* monoclinic C$_{13}$H$_{7}$Cl$_{2}$F$_{4}$Hg$_{2}$NO$_{2}$ [P2$_{1}$]: r2SCAN+rVV10 N 2p orbital occupancy per atom 1.9, occupied N 2p band center relative to the valence band maximum -7.61 eV, H 1s orbital occupancy per atom 0.7, occupied H 1s band center relative to the valence band maximum -5.12 eV, Hg 5d orbital occupancy per atom 9.8, occupied Hg 5d band center relative to the valence band maximum -5.52 eV